- Hg2MoO4 (C2/c, no. 15): a learned potential, harmonic, on a structure that the potential relaxed and DFT didn't ratio of the lowest phonon gap's upper edge to its lower (1 if there is no gap) by a learned potential 1.05, zero-point energy by a learned potential 55.7 meV per atom, vibrational entropy at 298 K by a learned potential 223.3 J/(mol K)
- Sr4Ni11O25 (P-1, no. 2), element: Ni: a learned potential, harmonic, on a structure that the potential relaxed and DFT didn't ratio of the lowest phonon gap's upper edge to its lower (1 if there is no gap) by a learned potential 1.04, zero-point energy by a learned potential 77.0 meV per atom, vibrational entropy at 298 K by a learned potential 628 J/(mol K), mean frequency of Ni's vibrations by a learned potential 352 cm⁻¹
- LaIn3 (Pm-3m), element: La: a learned potential, harmonic, on a structure that the potential relaxed and DFT didn't ratio of the lowest phonon gap's upper edge to its lower (1 if there is no gap) by a learned potential 1.06, zero-point energy by a learned potential 17.8 meV per atom, vibrational entropy at 298 K by a learned potential 184.4 J/(mol K), mean frequency of La's vibrations by a learned potential 119 cm⁻¹, root-mean-square displacement of La along one axis at 298 K by a learned potential 0.080 Å
- HfH (P42/mmc, no. 131), element: H: a learned potential, harmonic, on a structure that the potential relaxed and DFT didn't ratio of the lowest phonon gap's upper edge to its lower (1 if there is no gap) by a learned potential 6.07, zero-point energy by a learned potential 132.3 meV per atom, vibrational entropy at 298 K by a learned potential 42.8 J/(mol K), mean frequency of H's vibrations by a learned potential 1310 cm⁻¹, root-mean-square displacement of H along one axis at 298 K by a learned potential 0.126 Å
- NaLuMnSc2F12 (P1): PET-OMat, harmonic (on a structure that the potential relaxed and DFT didn't) ratio of the lowest phonon gap's upper edge to its lower (1 if there is no gap) by a learned potential 1, zero-point energy by a learned potential 49.1 meV per atom, vibrational entropy at 298 K by a learned potential 410 J/(mol K), harmonic heat capacity at 298 K by a learned potential 364 J/(mol K)
- LiMgN (P42/mmc, no. 131): PET-MAD, harmonic (on a structure that the potential relaxed and DFT didn't) ratio of the lowest phonon gap's upper edge to its lower (1 if there is no gap) by a learned potential 1, zero-point energy by a learned potential 79.3 meV per atom, vibrational entropy at 298 K by a learned potential 38.7 J/(mol K), harmonic heat capacity at 298 K by a learned potential 52.5 J/(mol K)
- Cu3SbS4 (Pmn21, no. 31), element: Cu: a learned potential, harmonic, on a structure that the potential relaxed and DFT didn't ratio of the lowest phonon gap's upper edge to its lower (1 if there is no gap) by a learned potential 1.52, zero-point energy by a learned potential 36.6 meV per atom, vibrational entropy at 298 K by a learned potential 259.2 J/(mol K), mean frequency of Cu's vibrations by a learned potential 116 cm⁻¹, root-mean-square displacement of Cu along one axis at 298 K by a learned potential 0.130 Å; vs experiment: Cu3SbS4 (I-42m): standard entropy 298 J/(mol K) (298 K, EMF)
- Cs2TlSrBr5 (P21/m): PET-MAD, harmonic (on a structure that the potential relaxed and DFT didn't) ratio of the lowest phonon gap's upper edge to its lower (1 if there is no gap) by a learned potential 1, zero-point energy by a learned potential 13.1 meV per atom, vibrational entropy at 298 K by a learned potential 503.1 J/(mol K), harmonic heat capacity at 298 K by a learned potential 221.4 J/(mol K)